Computed values

According to r²SCAN+rVV10 shifted to the HSE06 gap, Tl2SnIBrCl2 [I4mm] has an index of refraction at 589 nm for light polarized perpendicular to the c-axis of 2.49 and a RI at 589 nm (along c) of 2.76.
At the r2SCAN meta-GGA level, BaAg2In [P6_3/mmc] shows an ω_p of 4.67 eV, a √⟨v_F²⟩ of 6.55 ×10⁵ m/s, a λ × ρ_0 of 17.1 ×10⁻¹⁶ Ω m², a plasma frequency along the direction where it is lowest of 2.48 eV, a Drude plasma energy (maximum over directions) of 5.45 eV and a ρλ along the most favorable axis of 13.6 ×10⁻¹⁶ Ω m².